tetragonal PbGaAlO₄ in P4/nbm | GGA-PBEsol | lowest optical phonon at the zone centre (negative if imaginary) -47.59 cm⁻¹ | mean electronic relative permittivity 4.306 | long-wavelength refractive index (mean over directions) 2.075 | birefringence (extraordinary less ordinary index) -0.149
CrB-type YSi in Cmcm, -1.5% uniaxial strain along [010] | HSE06 | lowest optical phonon at the zone centre (negative if imaginary) 157.4 cm⁻¹